Simulation summary

compound; space group; theory; energy required to release solid S [eV per atom]; mass of sulfur liberated in step 1 relative to initial sample mass [%]
TlCuHfS3; Cmcm; r2SCAN meta-GGA; 1.53; 3.0